We ran r2SCAN+rVV10 on Rb2Li2ThTe4 (C2/m, #12) and found that its magnitude of e²qQ/h at the Li site is 0.028 MHz, its frequency of the uppermost Li NQR line is 0.015 MHz, its electric field gradient (EFG) Vzz at thorium nuclei is 8.96 ×10²¹ V/m², its quadrupole asymmetry parameter for thorium is 0.71, its magnitude of e²qQ/h at the Th site is 674 MHz and its frequency of the uppermost Th NQR line is 187 MHz.
When Rb2K5Au5O2 (Immm) is calculated with r2SCAN meta-GGA, the magnitude of e²qQ/h at the O site is 6.80 MHz and the frequency of the uppermost O NQR line is 2.03 MHz.
We ran r2SCAN meta-GGA on La2Fe2Ge2N (C2/m, #12) and found that its magnitude of e²qQ/h at the N site is 0.406 MHz and its frequency of the uppermost N NQR line is 0.332 MHz.
When InGeF3 (Cm, #8) is calculated with r2SCAN+rVV10, the magnitude of e²qQ/h at the Ge site is 87.9 MHz and the frequency of the uppermost Ge NQR line is 14.6 MHz.
When HfNiCu (I4mm, #107) is calculated with r2SCAN meta-GGA, the magnitude of e²qQ/h at the Ni site is 10.5 MHz, the frequency of the uppermost Ni NQR line is 5.26 MHz, the electric field gradient (EFG) Vzz at copper nuclei is -1.50 ×10²¹ V/m², the quadrupole asymmetry parameter for copper is 0.00, the magnitude of e²qQ/h at the Cu site is 7.99 MHz and the frequency of the uppermost Cu NQR line is 4.00 MHz.
We ran r2SCAN+rVV10 on Cs2KAlP2 (Ibam) and found that its magnitude of e²qQ/h at the K site is 6.81 MHz, its frequency of the uppermost K NQR line is 3.46 MHz, its electric field gradient (EFG) Vzz at aluminum nuclei is -0.39 ×10²¹ V/m², its quadrupole asymmetry parameter for aluminum is 0.54, its magnitude of e²qQ/h at the Al site is 1.38 MHz and its frequency of the uppermost Al NQR line is 0.395 MHz.
When MgTi2Ga2 (P4/mbm) is calculated with r2SCAN meta-GGA, the magnitude of e²qQ/h at the Ti site is 27.2 MHz, the frequency of the uppermost Ti NQR line is 5.82 MHz, the electric field gradient (EFG) Vzz at gallium nuclei is 0.29 ×10²¹ V/m², the quadrupole asymmetry parameter for gallium is 0.58, the magnitude of e²qQ/h at the Ga site is 1.22 MHz and the frequency of the uppermost Ga NQR line is 0.641 MHz.
We ran r2SCAN+U on BaMnV2O8 (P-3) and found that its magnitude of e²qQ/h at the Mn site is 6.59 MHz, its frequency of the uppermost Mn NQR line is 1.98 MHz, its electric field gradient (EFG) Vzz at vanadium nuclei is 1.22 ×10²¹ V/m², its quadrupole asymmetry parameter for vanadium is 0.00, its magnitude of e²qQ/h at the V site is 1.54 MHz and its frequency of the uppermost V NQR line is 0.329 MHz.
When Cs2NaVS4 (P2_1/m, #11) is calculated with r2SCAN+rVV10, the magnitude of e²qQ/h at the V site is 0.903 MHz and the frequency of the uppermost V NQR line is 0.184 MHz.
We ran r2SCAN meta-GGA on Sc2GaAl2 (P4/mbm, #127) and found that its magnitude of e²qQ/h at the Ga site is 2.09 MHz, its frequency of the uppermost Ga NQR line is 1.05 MHz, its electric field gradient (EFG) Vzz at aluminum nuclei is -2.51 ×10²¹ V/m², its quadrupole asymmetry parameter for aluminum is 0.85, its magnitude of e²qQ/h at the Al site is 8.91 MHz and its frequency of the uppermost Al NQR line is 2.41 MHz.
When TiTaN (P3m1, #156) is calculated with r2SCAN meta-GGA, the magnitude of e²qQ/h at the Ta site is 338 MHz, the frequency of the uppermost Ta NQR line is 72.5 MHz, the electric field gradient (EFG) Vzz at nitrogen nuclei is -0.19 ×10²¹ V/m², the quadrupole asymmetry parameter for nitrogen is 0.00, the magnitude of e²qQ/h at the N site is 0.093 MHz and the frequency of the uppermost N NQR line is 0.070 MHz.
We ran r2SCAN meta-GGA on Pd6InGe (P4/mmm, #123) and found that its magnitude of e²qQ/h at the Ge site is 2.80 MHz and its frequency of the uppermost Ge NQR line is 0.467 MHz.
We ran r2SCAN+rVV10 on MnH2S2 (C2/m) and found that its magnitude of e²qQ/h at the H site is 0.223 MHz, its frequency of the uppermost H NQR line is 0.168 MHz, its electric field gradient (EFG) Vzz at sulfur nuclei is -3.00 ×10²¹ V/m², its quadrupole asymmetry parameter for sulfur is 0.06, its magnitude of e²qQ/h at the S site is 5.03 MHz and its frequency of the uppermost S NQR line is 2.52 MHz.
When Rb2Ta(IO3)6 (R-3, #148) is calculated with r2SCAN meta-GGA, the magnitude of e²qQ/h at the Ta site is 402 MHz, the frequency of the uppermost Ta NQR line is 86.2 MHz, the electric field gradient (EFG) Vzz at iodine nuclei is -49.0 ×10²¹ V/m², the quadrupole asymmetry parameter for iodine is 0.31, the magnitude of e²qQ/h at the I site is 815 MHz and the frequency of the uppermost I NQR line is 240 MHz.
We ran r2SCAN meta-GGA on Sc2Hf2Sn2N (I4/mmm, #139) and found that its magnitude of e²qQ/h at the Hf site is 3474 MHz, its frequency of the uppermost Hf NQR line is 744 MHz, its electric field gradient (EFG) Vzz at tin nuclei is -4.28 ×10²¹ V/m², its quadrupole asymmetry parameter for tin is 0.00, its electric field gradient (EFG) Vzz at nitrogen nuclei is 2.82 ×10²¹ V/m² and its quadrupole asymmetry parameter for nitrogen is 0.00.
When Ca2InSnN (P4/mmm, #123) is calculated with r2SCAN meta-GGA, the magnitude of e²qQ/h at the In site is 175 MHz, the frequency of the uppermost In NQR line is 29.2 MHz, the electric field gradient (EFG) Vzz at tin nuclei is -20.6 ×10²¹ V/m², the quadrupole asymmetry parameter for tin is 0.00, the electric field gradient (EFG) Vzz at nitrogen nuclei is 8.46 ×10²¹ V/m² and the quadrupole asymmetry parameter for nitrogen is 0.00.